Simulation summary

Te substituting for S (site 1 of 3) in Cu3PS4 (Pmn21) (1 in 16) was studied in r2SCANh, where its calculated largest energy gap near the Fermi level equals 1.715 eV and its calculated gap between the highest occupied and lowest unoccupied levels equals 1.715 eV.